Simulation summary

r2SCAN+rVV10 run on Bi2FeGd6 (0001) surface (P-62m), terminated by Gd3Fe over Gd3Bi2 and, on the other side, terminated by Gd3Bi2 over Gd3Fe finished: averaged surface energy E_surf = 1.20 J m⁻², isotropic part of the mean tensile surface stress = 1.1 N/m
r2SCAN meta-GGA run on SnCrAgSe3 (Cmcm) finished: electron band mass = 2.00 m0